According to r²SCAN+U, Ti7W6O30 in P1 has a mean atomic volume of 12.3 Å³ per atom.